At the r2SCAN+rVV10 shifted to the HSE06 gap level, C9H15N5O3 (space group P-1, triclinic) shows a refractive index at 589 nm for light polarized at 31° to a of 1.53, a refractive index n at 22° from [010] (λ = 589 nm) of 1.80 and a 589 nm refractive index for polarization 43° off the c-axis of 2.09.
At the r2SCAN shifted to the HSE06 gap level, Cs2YF5 (space group P4/mmm, tetragonal) shows a RI at 589 nm (polarization ⊥ c) of 1.44 and a refractive index n_c at 589 nm of 1.43.